La2PdZn4Al3 (space group P-4m2) | r2SCAN meta-GGA | energy above hull 76 meV/atom | cohesive energy 3.36 eV/atom | states at Fermi level 0.42 per eV per atom | unenhanced Sommerfeld coefficient 10.0 mJ/(mol K²) | density 6.08 g/cm³
Sc4Ga2O (space group P21/m) | r2SCAN meta-GGA | energy above hull 83 meV/atom | cohesive energy 4.82 eV/atom | states at Fermi level 0.31 per eV per atom | unenhanced Sommerfeld coefficient 5.11 mJ/(mol K²) | density 4.11 g/cm³
PtNiMn6 (space group P4/mmm) | r2SCAN meta-GGA | energy above hull 17 meV/atom | cohesive energy 4.01 eV/atom | states at Fermi level 0.42 per eV per atom | unenhanced Sommerfeld coefficient 7.84 mJ/(mol K²) | density 8.79 g/cm³ | formation energy with spin-orbit coupling -0.293 eV/atom
NiPt2W, slab model of the (100) surface, about 10 Å thick ({110} on the underlying tetragonal axes), with Pd for the outermost Ni | PBEsol+DMFT | electronic heat capacity coefficient γ 6.328 mJ/(mol K²)
MoCrGaO6 (space group P42nm) | r2SCAN+U | isochoric heat capacity (50 K) 14.4 J/(mol K) | isochoric heat capacity (100 K) 53.1 J/(mol K) | isochoric heat capacity (200 K) 124.2 J/(mol K) | isochoric heat capacity (298 K) 163.8 J/(mol K) | isochoric heat capacity (600 K) 205.2 J/(mol K) | isochoric heat capacity (1000 K) 216.9 J/(mol K)
GaAl7O12 (space group R-3) | r2SCAN meta-GGA | vibrational entropy (50 K) 2 J/(mol K) | vibrational entropy (100 K) 22 J/(mol K) | vibrational entropy (200 K) 112 J/(mol K) | vibrational entropy (298 K) 218 J/(mol K) | vibrational entropy (600 K) 492 J/(mol K) | vibrational entropy (1000 K) 728 J/(mol K)
Pd2SrP (space group Pnma) | r2SCAN meta-GGA | energy above hull 121 meV/atom | cohesive energy 4.18 eV/atom | states at Fermi level 0.44 per eV per atom | unenhanced Sommerfeld coefficient 4.16 mJ/(mol K²) | density 7.34 g/cm³
non-crystalline 74.2TiO2-25.8La2O3 (mol%) | r2SCAN+rVV10 (remark: a learned potential made the glass) | vibrational entropy at 300 K 2.48 k_B per atom | zero-point energy 66.2 meV/atom
YB (space group Cmcm) | r2SCAN+rVV10 | energy above hull 28 meV/atom | cohesive energy 5.78 eV/atom | states at Fermi level 0.61 per eV per atom | unenhanced Sommerfeld coefficient 2.88 mJ/(mol K²) | density 4.53 g/cm³
BiZnAu2 (space group P21/m) | r2SCAN meta-GGA | energy above hull 47 meV/atom | cohesive energy 2.74 eV/atom | states at Fermi level 0.33 per eV per atom | unenhanced Sommerfeld coefficient 3.12 mJ/(mol K²) | density 13.61 g/cm³ | formation energy with spin-orbit coupling -0.058 eV/atom
Sn3SrSe4 (space group Pm) | r2SCAN+rVV10 | vibrational entropy (50 K) 65.6 J/(mol K) | vibrational entropy (100 K) 158.4 J/(mol K) | vibrational entropy (200 K) 280.8 J/(mol K) | vibrational entropy (298 K) 357.6 J/(mol K) | vibrational entropy (600 K) 495.2 J/(mol K) | vibrational entropy (1000 K) 596.8 J/(mol K)
In2ZnBa8 (space group C2/m) | r2SCAN meta-GGA | energy above hull 13 meV/atom | cohesive energy 2.33 eV/atom | states at Fermi level 0.60 per eV per atom | unenhanced Sommerfeld coefficient 15.5 mJ/(mol K²) | density 4.57 g/cm³
RbI2 (space group I4/mmm) | r2SCAN+rVV10 | vibrational entropy (50 K) 53.1 J/(mol K) | vibrational entropy (100 K) 97.2 J/(mol K) | vibrational entropy (200 K) 147.0 J/(mol K) | vibrational entropy (298 K) 176.4 J/(mol K) | vibrational entropy (600 K) 228.6 J/(mol K) | vibrational entropy (1000 K) 266.7 J/(mol K)
Ca3Ni7Al2 (space group R-3m) | r2SCAN meta-GGA | energy above hull 20 meV/atom | cohesive energy 4.13 eV/atom | states at Fermi level 0.65 per eV per atom | unenhanced Sommerfeld coefficient 18.4 mJ/(mol K²) | density 5.40 g/cm³
La3CBi (space group Pm-3m) | r2SCAN+rVV10 | energy above hull 18 meV/atom | cohesive energy 5.24 eV/atom | states at Fermi level 0.73 per eV per atom | unenhanced Sommerfeld coefficient 8.60 mJ/(mol K²) | density 7.53 g/cm³ | formation energy with spin-orbit coupling -0.642 eV/atom
Mg5In2 (space group Ibam) | r2SCAN meta-GGA | energy above hull 0.0 meV/atom | cohesive energy 2.03 eV/atom | states at Fermi level 0.35 per eV per atom | unenhanced Sommerfeld coefficient 5.74 mJ/(mol K²) | density 3.64 g/cm³